Calculated properties

* potassium thallium barium fluoride (KTlBa2F8) (No. 10): r²SCAN hole effective mass along c 1.7 m0
* rubidium copper cadmium sulfide (RbCuCdS2) (No. 67): r²SCAN+rVV10 hole effective mass along b 1.1 m0, a-axis hole mass m_h,a 1.6 m0, hole effective mass along c 2.0 m0
* NbP2S6 (No. 1): r²SCAN+rVV10 hole effective mass at 22° from [10−1] 3.2 m0, effective hole mass along a direction 10 degrees from the crystallographic b axis 5.4 m0, hole effective mass at 12° from [1−11] 8.7 m0
* Sr2SnS3 (C2/c): r²SCAN+rVV10 hole effective mass along b 0.23 m0, hole effective mass at 4° from [10−1] 3.3 m0, effective hole mass along a direction tilted 22° from the normal to the a–b plane 15 m0
* CdPdO3 (R-3): r²SCAN hole eff. mass (ab plane) 1.6 m0, hole effective mass along c 2.8 m0
* C16H13N3O3 (No. 146): r²SCAN+rVV10 hole eff. mass (ab plane) 17 m0, hole effective mass along c 6.6 m0
* Ba7In2Se6F8 (No. 12): r²SCAN hole effective mass along b 0.59 m0, hole effective mass along c 3.5 m0
* VSi2O6 (Pbca): r²SCAN+U hole effective mass along c 11 m0, a-axis hole mass m_h,a 16 m0
* PtF4 (platinum tetrafluoride) (No. 13): r²SCAN+rVV10 effective mass of holes in the [101] direction 3.6 m0, hole effective mass along b 4.2 m0
* Cr4OF11 (No. 1): r²SCAN+U effective hole mass along a direction 9 degrees from the crystallographic b axis 43 m0
* K3Ni2PaO6 (C2/m): r²SCAN+U hole effective mass at 4° from the a* axis 3.7 m0, hole effective mass along b 4.1 m0, m* of holes at 4° from the c-axis 11 m0
* KScGeSe3 (No. 11): r²SCAN+rVV10 hole effective mass along b 0.56 m0, effective mass of holes in the [101] direction 0.89 m0, hole effective mass at 14° from [10−1] 16 m0